r²SCAN predicts that BeY<sub>2</sub>CaO<sub>5</sub> [No. 33] has a shear modulus of 88 GPa and a Young's modulus of 223 GPa.
r²SCAN gives In<sub>5</sub>Mg<sub>7</sub> [No. 12] (remark: metallic, and in good metals electrons carry most of the heat) a bulk over shear modulus of 3.79, a longitudinal sound speed of 3.67 km/s, a transverse sound speed of 1.62 km/s, a mean sound speed of 1.83 km/s, a Debye temperature of 191 K and a minimum lattice thermal conductivity of 0.47 W/(m K).
PBEsol+U gives SrRuO4 [I41/a] an electronic permittivity of 4.92, an ionic permittivity of 20.1, a refractive index of 2.22, a birefringence of 0.020, a reflectance below the gap of 0.143 and an electronic polarisability of 11.6 Å³ per formula unit.
r2SCAN+rVV10 shifted to the HSE06 gap gives MgRb<sub>2</sub>BrCl<sub>3</sub> [No. 71] a refractive index at 589 nm (along a) of 1.65, a refractive index at 589 nm (along b) of 1.67 and a refractive index at 589 nm (along c) of 1.66.
GGA-PBEsol predicts that BaGeAs2O8 [C2/m] has a static permittivity of 12.2.
r²SCAN predicts that TaThN<sub>3</sub> [No. 221] has a volume of 13.2 Å³/atom.
r²SCAN predicts that GaCu<sub>2</sub>EuSr<sub>2</sub>O<sub>7</sub> [No. 46] has a rms displacement along one axis at 298 K (Sr) of 0.087 Å, a rms displacement along one axis at 298 K (Eu) of 0.065 Å, a rms displacement along one axis at 298 K (Cu) of 0.072 Å, a rms displacement along one axis at 298 K (Ga) of 0.075 Å and a rms displacement along one axis at 298 K (O) of 0.090 Å.
r2SCAN+rVV10 gives the (0001) surface of GeSb2Se4 [R-3m] (ending in Se over Sb, from the bulk band edges) a surface electron affinity of 4.73 eV.